DFT results

| Crystal | Symmetry | Method | Remark | Result |
|---|---|---|---|---|
| Hg2AlPSe2 | Cc | HSE06 | - | net moment per formula unit 0.00 μB |
| Mn4GeSe2 | I4/mmm | r2SCANh | - | total spin moment 0.00 μB/formula unit |
| GaAl2AsS3 | Pmm2 | r2SCAN+rVV10 | - | total magnetic moment per formula unit 0.00 μB |
| Ti4CoS8 | C2/m | PBEsol | - | net moment 0.75 μB/formula unit |
| eulytine (Bi4Si3O12) | - | HSE06 | - | magnetic moment 0.00 μB/formula unit |
| BeTaN2 | P6_3mc | r²SCAN | the magnetic order is undecided | total magnetic moment per formula unit 0.8 μB |
| BaPrAlO4 | Cmcm | PBEsol | another spin order may be lower | net moment 2.00 μB/formula unit |
| Cs2CoNiCl6 | P-3m1 | HSE06 | another spin order may be lower | net magnetic moment 5.0 μB per formula unit |
| Fr2MnCl6 | Fm-3m | LAK | other calculations of this phase find no net moment | magnetic moment per formula unit 3.00 μB |
| Cu2InGaS4 | I-4 | PBE | - | total spin moment per formula unit 0.00 μB |
| Ga2PbTe | I-42d | r2SCAN+rVV10 | - | net magnetic moment 0.00 μB per formula unit |
| V12O19 | P2 | r²SCAN | - | magnetic moment per formula unit 9.22 μB |
| GaPdMn2N | P4/mmm | LDA | not the ground state | total magnetic moment 3.77 μB/formula unit |
| KSn2Ge3 | Cmcm | r²SCAN | - | total spin moment 0.00 μB per formula unit |
| marcasite CrSb2 | - | PBE0 | in its own antiferromagnetic order | total magnetic moment per formula unit 0.00 μB |
| Ag2Zn3SiAs4 | P1 | r2SCAN+rVV10 | - | total spin moment 0.00 μB per formula unit |
| InCuFe2Te4 | I-42m | PBEsol | - | total spin moment 0.00 μB per formula unit |
| YIn2N3 | Pnma | r²SCAN | - | net moment m per formula unit 0.00 μB |
| TiMn2Pt4Ga | Cmmm | PBE | - | total magnetic moment 0.00 μB per formula unit |
| Ta2Mn | I4/mcm | HISS | - | total magnetic moment 1.74 μB/formula unit |
| MnCoNi2 | P4/mmm | LDA | - | magnetic moment per formula unit 3.77 μB |
| Pb3O4 | P-42_1c | r²SCAN | - | total magnetic moment 0.00 μB per formula unit |
| InTaO4 | C2/m | HSE06 | - | magnetic moment 0.00 μB/formula unit |
| NiPt | P3m1 | LDA | other calculations of this phase find no net moment | magnetic moment per formula unit 0.97 μB |